Simulation summary

According to HSE06, PbGe2O6 [P-31m, No. 162] has a calculated E_gap of 1.65 eV.

At the Stillinger-Weber (force field) level, Zn2Hg4Se5Te [P3m1, No. 156] (+3% biaxial strain in the (10-10) plane, other dimensions held) shows a lowest q = 0 optical phonon frequency ν_opt (minus sign if imaginary) of 23.19 cm-1.

According to r2SCAN+rVV10, Ca4Sb2Te [I-42d, No. 122] has an average partial charge on calcium by Bader partitioning of 1.40 e, an average partial charge on antimony by Bader partitioning of -2.03 e and an average partial charge on tellurium by Bader partitioning of -1.55 e.

At the LDA level, SnPb3Cl4I4 [P1, No. 1] shows a V/N of 32.5 A^3/atom.

At the r2SCAN level, NiCr2Se4 [C2/m] shows a size of the Cr NMR quadrupolar coupling C_Q of 3.22 MHz and a highest NQR transition frequency for Cr of 1.61 MHz.

At the r2SCAN+rVV10 level, Fr2PdS2 [Immm, No. 71] shows an electric field gradient V_zz at Fr of -19.3 ×10²¹ V/m², a η of the EFG at Fr of 0.95, an electric field gradient V_zz at S of -10.4 ×10²¹ V/m², a η of the EFG at S of 0.36, a size of the S NMR quadrupolar coupling C_Q of 17.4 MHz and a highest NQR transition frequency for S of 8.89 MHz.

According to r2SCAN, the (001) surface of SrNiGe [Pnma] (ending in Sr over Ge) has a surface energy σ of 0.64 J/m².

At the PBEsol level, the (10-10) surface of MgY4Zn2Al [R-3m] (4.4 Å film) shows an average DOS within approximately ±0.2 eV of the Fermi level of 1.115 states/eV per atom.

According to HSE06, Li on Zn's site next to Li on Zn's site in InGaZnO4 [P2/m] (an ordered alloy) has a total magnetization for charge state q = -1 of 1 μB and a total magnetization for charge state q = -2 of 0 μB.

At the r2SCAN+rVV10 level, C8H13NO5S [Cmc2_1, No. 36] shows an electron effective mass along [100] of 4.8 mₑ, an effective mass of electrons along the crystallographic c axis of 5.3 mₑ and an electron mass parallel to the b-axis of 7.7 mₑ.

At the r2SCAN+rVV10 level, SnMoN [P-1, No. 2] shows a crystallographic density D_x of 6.51 g/cc, a signed distance to the hull of all other phases (positive above) of 90 meV/atom, an atomization energy per atom of 5.07 eV atom⁻¹ and a Fermi-level density of states of 0.24 per eV per atom.

At the HSE12s level, Cu2GeTe3 [Imm2] shows a calculated E_gap of 0.00 eV.

At the r2SCAN+rVV10 level, InSiTe3 [R-3, No. 148] shows a shear modulus of 15 GPa and a Young modulus of 39 GPa.

At the r2SCAN level, Y3IrGa3Ge2 [P-62m] shows a reflectance at a wavelength of 450 nm of 54 %, a reflectance at a wavelength of 550 nm of 48 %, a reflectance at a wavelength of 633 nm of 55 % and a reflectance at a wavelength of 650 nm of 55 %.

At the vdW-DF2 level, LaScRh [P4/nmm, No. 129] (remark: doubtful: it relaxed to a cell whose proportions differ from the given one's by over 8%) shows a V/N of 25.8 A^3/atom.

According to r2SCAN+rVV10, the (101) surface of Bi2OS2 [P4/nmm] (ending in BiS over O) has an outward shift δz of outer Bi atoms with respect to mid-slab of -0.30 Å and an outward shift δz of outer S atoms with respect to mid-slab of -0.10 Å.